Calculated properties

Within r²SCAN+rVV10 with HSE06 band edges, tetragonal CdGeAs2(110) on a hexagonal BeO(10-10) substrate is found to have an Ev(CdGeAs2) - Ev(BeO) of 3.88 eV and an Ec(CdGeAs2) - Ec(BeO) of -5.26 eV. calcium pyrophosphate (space group C2/m) was studied in DFT-r2SCAN, where its minimum optical phonon frequency ω_min at the Γ point (imaginary modes negative) equals 90.62 cm^-1, its direction-averaged optical dielectric constant equals 2.638 and its orientationally averaged refractive index in the long-wavelength limit equals 1.624. When Ca2P2O7 (phase not stated) is measured, the refractive index is 1.585 (at 589 nm). Within HSE06+SOC, hole transport in Bi2CaO5 (space group Cmcm) is found to have a 300 K Seebeck coefficient when doped to 1e+19 carriers per cubic centimeter of -2 μV/K. The N_{O} defect in InLa3O6 (space group Cmc21) (Wyckoff site 4a, (x, y, z) = (0, 0.47, 0.73), atomic chemical potentials minimizing the defect formation energy) was studied in r²SCAN with HSE06 band edges (remark: further charges may be stable), where its ΔHf (EF = E_VBM + Eg/2) equals 2.65 eV. Within DFT-HSE06, Sn7S2Se2Te3 (space group C2/m) (at the lattice parameters of Pb7S2Se2Te3) is found to have a calculated Eg (direct) of 0.258 eV. P-4m2 AlGaAs2(112) [zincblende (110)] on P-4m2 AlInAs2(112) [zincblende (110)], fit 2 was studied in r²SCAN+rVV10 (remark: not checked against measurements), where its Ev(AlGaAs2) - Ev(AlInAs2) equals -0.13 eV and its Ec(AlGaAs2) - Ec(AlInAs2) equals 0.11 eV. Within DFT-r2SCAN, Al4Ca2Sr (space group Immm) is found to have a shear modulus of 27.3 GPa, an E of 65.3 GPa, a transverse contraction ratio of 0.20, a density of 2.40 g cm⁻³, a bulk modulus of elasticity of 29.6 GPa and an elastic anisotropy index Aᵁ of 2.9. Fe on Te's site in AgAsTeO6 (space group P-31c) was studied in r²SCAN with HSE06 band edges (remark: further charges may be stable), where its N_unpaired (q = -1) equals 3. Within r²SCAN+rVV10, orthorhombic LiC(101) covered by hexagonal C(0001) (remark: this method failed a lab check: work of separation) is found to have an ideal work of separation (W_sep) of 0.295 J m⁻². Hole transport in ullmannite-type IrBiSe was studied in r²SCAN+SOC (remark: The undoped crystal's own electrons and holes change the coefficient by 10 μV/K or more up to 10¹⁸ per cm³ at 600 K and up to 10¹⁹ at 900 K, and the second set's often at heavier doping and lower temperature too. Those values hang on the gap, and on giving electrons and holes the same relaxation time. r2SCAN usually makes a gap too narrow. HSE06 gives these bands a gap of 1.00 eV), where its highest power factor normalised by the relaxation time at 300 K equals 15 ×10¹⁰ W/(m K² s), its highest power factor normalised by the relaxation time at 600 K equals 34 ×10¹⁰ W/(m K² s) and its highest power factor normalised by the relaxation time at 900 K equals 46 ×10¹⁰ W/(m K² s). SnHf2Pb3O9 (space group P3m1) was studied in DFT-PBEsol, where its C13 equals 86.29 GPa, its C33 equals 206.1 GPa, its C44 equals 49.11 GPa, its Poisson's ratio (Hill) equals 0.306, its aggregate compressional wave velocity VP equals 4.761 km/s and its isotropic aggregate VS equals 2.518 km/s. Electrons in the conduction band of AlGaO3 (space group Pna21) was studied in r²SCAN+SOC, where its highest power factor normalised by the relaxation time at 300 K equals 2.4 ×10¹⁰ W/(m K² s), its highest power factor normalised by the relaxation time at 600 K equals 6.7 ×10¹⁰ W/(m K² s) and its highest power factor normalised by the relaxation time at 900 K equals 12 ×10¹⁰ W/(m K² s). PuKBr5 (space group C2/c) was studied in r²SCAN+U, where its enthalpy of formation equals -1.68 eV/atom. Within r²SCAN+U, CoBa3O5 (space group I4/mcm) is found to have a ⟨q_Bader⟩(Ba) of 1.56 e, a ⟨q_Bader⟩(Co) of 1.65 e and a ⟨q_Bader⟩(O) of -1.26 e. Zr3PSe3 (space group P21/m) was studied in DFT-r2SCAN, where its L* equals 68, its redness (a*) equals 0.00, its yellowness (b*) equals 3 and its colour coordinate C* (CIELAB) equals 3. Within DFT-r2SCAN, MoWLa2C3 (space group Cm) is found to have an unscreened Drude ħω_p of 2.94 eV, a lowest bare plasma energy over all polarisations of 2.36 eV, a first (lowest) plasmon energy of 15.15 eV, a −ε1/ε2 at 633 nm of 0.04, a solar absorptance of an opaque sample of 48 % and a luminous transmittance T_lum for a 10 nm thin film of 34 %. Within DFT-r2SCAN, InAgGeS4 (space group I-4) (remark: without LO-TO splitting) is found to have an ω_max(Γ) of 379 cm^-1. Within r²SCAN+rVV10, CuNOF4 (space group Cc) is found to have a shear modulus of 13 GPa and an E of 34 GPa. Within DFT-r2SCAN, IrLa2CaBa (space group P4/mmm) is found to have an absorption cross section per particle volume (C_abs/V) for a small sphere immersed in water, 400 to 700 nm of 25 μm²/μm³ and an absorption cross section per particle volume (C_abs/V) for a small sphere immersed in water, 700 to 1350 nm of 7.2 μm²/μm³. Within DFT-r2SCAN, Ta2AmBa3O9 (space group P-3m1) is found to have a Ba 5d PDOS at EF (states/eV/Ba atom) of 0.027, an Am 6d PDOS at EF (states/eV/Am atom) of 0.040, an Am 5f PDOS at EF (states/eV/Am atom) of 2.65, a Ta 5d PDOS at EF (states/eV/Ta atom) of 0.11 and an O 2p PDOS at EF (states/eV/O atom) of 0.019. Ag5Sr (space group F-43m) (under 2 GPa pressure) was studied in DFT-PBEsol, where its minimum optical phonon frequency ω_min at the Γ point (imaginary modes negative) equals 57.53 cm^-1. Te30Sb26As23Ge21 glass was studied in DFT-r2SCAN (remark: a learned potential made the glass), where its static dielectric constant ε0 equals 28.091. Within DFT-r2SCAN, YCuSe2 (space group P1) is found to have an enthalpy of formation of -1.35 eV/atom. Within r²SCAN+rVV10, Ta2O5-La2O3 glass (33 mol% La2O3, balance Ta2O5) (remark: a learned potential made the glass) is found to have a density of 7.24 g cm⁻³. GaCoNa2O4 (space group R-3m) was studied in r²SCAN+U, where its electron effective mass equals 2.30 m₀. AlSr2Ge2 (space group C2/m) was studied in DFT-r2SCAN, where its single-crystal elastic constant C11 equals 69.9 GPa, its single-crystal elastic constant C12 equals 20.5 GPa, its single-crystal elastic constant C13 equals 26.3 GPa, its single-crystal elastic constant C22 equals 80.4 GPa, its single-crystal elastic constant C23 equals 34.0 GPa and its single-crystal elastic constant C33 equals 72.2 GPa. Within DFT-r2SCAN, Zn7S2O18H10 (space group P-1) is found to have a single-crystal elastic constant C11 of 115 GPa, a single-crystal elastic constant C12 of 40.7 GPa, a single-crystal elastic constant C13 of 44.9 GPa, a single-crystal elastic constant C22 of 99.7 GPa, a single-crystal elastic constant C23 of 59.5 GPa and a single-crystal elastic constant C33 of 108 GPa. Hg2ZnMgS4 (space group Cm) was studied in DFT-PBEsol, where its enthalpy of formation equals -0.64 eV/atom. GaCr4Mo (space group F-43m) was studied in DFT-r2SCAN, where its Poisson's ratio (Hill) equals 0.312, its aggregate compressional wave velocity VP equals 6.782 km/s, its isotropic aggregate VS equals 3.543 km/s and its θD from elastic constants equals 506.8 K. AuNb (space group Cmme) was studied in DFT-r2SCAN, where its Vzz(Nb) equals 2.96 ×10²¹ V/m², its magnitude of the Nb quadrupole coupling constant equals 22.9 MHz and its highest NQR transition frequency for Nb equals 3.82 MHz. Within DFT-r2SCAN, Nb2LiNaO4 (space group P-3m1) is found to have a bulk modulus K of 165 GPa. Within an optimally tuned hybrid with spin-orbit coupling, spinel zinc gallate is found to have a calculated bandgap energy of 5.19 eV.